- Mn5CoPd10Sn4 (space group R-3m): DFT (PBE) (remark: another spin order may be lower) magnetic moment 23.06 μB per formula unit